First-principles data

[DFT-r2SCAN] HfTaSe in P4/nmm: unit cell volume (6 atoms) = 123.1 Å³
[DFT-PBEsol] Co4Pd in No. 166: unit cell volume (hexagonal axes, 15 atoms) = 171.3 Å³
[DFT-r2SCAN] BaAc4NiS4 in Cmcm: unit cell volume (Z = 4) = 1161 Å³
[r²SCAN+U] KMnWF6 in Pmmm: unit cell volume = 146.0 Å³, number of atoms in the cell = 9, volume per atom = 16.22 Å³
[optB86b-vdW] beta-TeI: unit cell volume (Z = 8) = 620.8 Å³
[DFT-HSE06] In4BSb5 in No. 44: unit cell volume = 619.9 Å³, number of atoms in the cell = 20, volume per atom = 31.00 Å³
[WC] B2NP in R3m: unit cell volume (hexagonal axes) = 104.7 Å³, number of formula units Z = 3, volume per atom = 8.726 Å³
[DFT-r2SCAN] La2PdCu6Al3 in No. 10: unit cell volume = 200.9 Å³, number of formula units Z = 1
[DFT-HSE06] Sn6AlGa2N3 in No. 12: unit cell volume = 453.7 Å³, number of atoms in the cell = 24
[SevenNet-0 (machine-learned potential)] Au2GaBC2 in No. 187: unit cell volume (6 atoms) = 74.98 Å³
[r²SCAN+rVV10] ScInZn2Rh2O8 in No. 12: unit cell volume (28 atoms) = 320.9 Å³
[r²SCAN+rVV10] FeVTe4 in C2/m: unit cell volume = 311.0 Å³, number of formula units Z = 2
[DFT-r2SCAN] In2GaTe3 in No. 139: unit cell volume (12 atoms) = 345.2 Å³
[r²SCAN+rVV10] SrLuCuTe3 in No. 63: unit cell volume (Z = 4) = 687.1 Å³
[DFT-HSE06] Cs2Mg2KTlTe4 in Cm: unit cell volume (Z = 2) = 862.7 Å³
[r²SCAN+U] BaCu3O4 in No. 65: unit cell volume = 239.4 Å³, number of formula units Z = 2, volume per atom = 14.96 Å³
[DFT-HSE06] Zn2AlPN4 in No. 31: unit cell volume (Z = 2) = 166.4 Å³
[PET-OMAD-S (machine-learned potential)] ZrPd2In in No. 225: unit cell volume = 278.6 Å³, number of atoms in the cell = 16
[DFT-HSE06] BaSrMgP2 in No. 36: unit cell volume = 569.7 Å³, number of atoms in the cell = 20, volume per atom = 28.48 Å³
[DFT-r2SCAN] SrCa3Si2 in I-42d: unit cell volume = 772.3 Å³, number of formula units Z = 4, volume per atom = 32.18 Å³
[DFT-HSE06] SrPbZnO2ICl in No. 8: unit cell volume (14 atoms) = 336.3 Å³
[r²SCAN+U] Cr2P3O10 in No. 11: unit cell volume = 345.9 Å³, number of atoms in the cell = 30, volume per atom = 11.53 Å³
[r²SCAN+U] Fr2CeCl6 in No. 164: unit cell volume (9 atoms) = 310.4 Å³
[DFT-r2SCAN] CdCrO4 in No. 63: unit cell volume = 343.9 Å³, number of atoms in the cell = 24
[DFT-r2SCAN] La2Pd4GeSb3 in No. 115: unit cell volume (10 atoms) = 220.8 Å³
[DFT-PBEsol] pyrochlore Lu2Zr2O7 in No. 227: unit cell volume (Z = 8) = 1108 Å³
[DFT-HSE06] Mg3SbN in Pm-3m: unit cell volume = 81.75 Å³, number of formula units Z = 1, volume per atom = 16.35 Å³
[MACE-MPA-0 (machine-learned potential)] Ti3Mo3Co7 in No. 160: unit cell volume (hexagonal axes) = 501.8 Å³, number of formula units Z = 3
[DFT-PBEsol] LiNaBi2Ti4O12 in Amm2 (remark: doubtful: it relaxed to a cell whose proportions differ from the given one's by over 8%): unit cell volume = 487.9 Å³, number of atoms in the cell = 40, volume per atom = 12.20 Å³
[r²SCAN+U] BiFeO4 in P2/c: unit cell volume = 141.8 Å³, number of atoms in the cell = 12
[r²SCANh] RaBe2As2 in No. 139: unit cell volume = 206.3 Å³, number of formula units Z = 2
[DFT-r2SCAN] Ba5TaN5 in No. 57: unit cell volume = 977.2 Å³, number of atoms in the cell = 44